Calculated properties

Compound & Space group & Case & Theory & Remark & Result \\
\hline
Co2AlGe2 & P-3m1 & - & r²SCAN & - & resistivity times mean free path along worst axis 22.6 ×10⁻¹⁶ Ω m² \\
PdAu₂In₂ & P-3m1 & - & PBEsol & - & calculated band gap 0.00 eV \\
MnGaGe & P4/nmm & neutral Ga-site vacancy (V(Ga)), μ_Ga at the Ga-rich limit & r²SCAN & - & unrelaxed formation energy 1.18 eV; change of net moment 0.0 μB \\
K₃YSc₂Se₆ & C2/m & - & r2SCAN+rVV10 & - & field gradient Vzz (Y) 1.53 ×10²¹ V/m²; field gradient's asymmetry (Y) 0.07; field gradient Vzz (Sc) 0.156 ×10²¹ V/m²; field gradient's asymmetry (Sc) 0.21; quadrupole coupling size (Sc) 0.830 MHz; highest NQR line (Sc) 0.177 MHz \\
Sr₂Au₃Zn₄Bi & P-4m2 & - & r²SCAN & - & field gradient Vzz (Sr) -1.50 ×10²¹ V/m²; field gradient's asymmetry (Sr) 0.50; quadrupole coupling size (Sr) 11.1 MHz; highest NQR line (Sr) 1.81 MHz; field gradient Vzz (Bi) -55.0 ×10²¹ V/m²; field gradient's asymmetry (Bi) 0.00 \\
Sn₄PtS₈Se₂ & Cm & ultrathin sheet, 1L & HISS & - & calculated band gap 2.33 eV \\
Mo₂TaVSe₈ & Pmm2 & - & r2SCAN+D3(BJ) & - & volume 20.8 Å³ per atom \\
Mg₂Pt₂Al₃ & C2/m & - & r²SCAN & - & interband ε2 (3 eV) 12; interband ε2 (5 eV) 5.4 \\
Y₃Si₅ contact on silicon(111), with Ba segregated at the interface & - & - & r2SCAN with HSE06 band edges & this method failed its lab check & electron barrier 0.50 eV; hole barrier 0.62 eV \\
Sr₂YSbO₆ & P2₁/c & at T = 300 K & r²SCAN & - & cubic forces at classical thermal displacements percent of harmonic 14; four phonon percent of heat carrying phonons scattering 10; tunnelling percent of conductivity 12 \\
Pt₆CdAl & P4/mmm & - & PBEsol & - & elastic constant C33 307.2 GPa; elastic constant C44 104.0 GPa; Poisson's ratio (Hill average) 0.354; longitudinal speed of sound in a polycrystal 4.353 km/s; transverse speed of sound in a polycrystal 2.070 km/s; elastic Debye temperature 280.2 K \\
Cs₃MgSn₂Cl₉ & P-3m1 & - & r2SCAN+rVV10 & - & band centre from the valence band top (filled shells, Cl 3p) -2.92 eV \\
Ti2Fe3Al & P63/mmc & - & r²SCAN & - & interband ε2 (3 eV) 17; interband ε2 (5 eV) 5.8 \\
CaCdZn₂Te₄ & R3m & - & PBEsol & - & lowest optical phonon at the zone centre (negative if imaginary) 11.70 cm⁻¹ \\
Ba₄CeV₃O₁₂ & Im-3m & - & HSE06 & - & sizes of the largest moments within atomic spheres (V) 0.79 μB \\
Sr₂Mg₅Ag₄ & Immm & - & r²SCAN & - & states at the Fermi level 0.48 per eV per atom \\
La₂MgPt₃Zn₄ & P-4m2 & - & r²SCAN & - & permittivity at 633 nm (ε1) -8.0; permittivity at 633 nm (ε2) 12 \\
Cs2SeCl4Br2 & I4/mmm & - & HSE06 & - & lowest optical phonon at the zone centre (negative if imaginary) 33.04 cm⁻¹ \\
KNaTiF₆ & P312 & (10-10) in-plane biaxial strain of +2% & LDA & - & volume 15.4 Å³ per atom \\
CoSn2O6 & P-1 & - & r2SCAN+U+rVV10 & - & density 6.34 g/cm³; energy above competing phases 82 meV/atom \\
Rh3InPbS2 & R-3m & holes & HSE06 + SOC & - & Seebeck coefficient at 900 K (doping 1e+18 per cm³) -15 μV/K; Seebeck coefficient at 900 K (doping 1e+19 per cm³) -14 μV/K; Seebeck coefficient at 900 K (doping 1e+20 per cm³) -11 μV/K; Seebeck coefficient at 900 K (doping 1e+21 per cm³) 34 μV/K \\
tungsten(110) [Pm-3n]/cubic boron nitride (110) interface & - & - & r2SCAN+rVV10 & - & shortest distance across 2.08 Å; interface dipole -0.48 eV \\
Y₃InO₆ & R-3 & - & r²SCAN & - & band gap's slope at 300 K -0.71 meV/K; band gap's zero point shift -494 meV; band gap's shift at 300 K -604 meV; band gap's change from 0 to 300 K -110 meV; mean electronic permittivity 3.80 \\
La₄Ce₃YN₈ & R-3m & - & r²SCAN & - & formation energy -1.64 eV per atom \\